Computed values

| formula | space group | theory | cell volume V (hexagonal axes, Z = 3) [Å³] |
|---|---|---|---|
| NaTlO2 | R-3m | DFT (PBEsol) | 161.9 |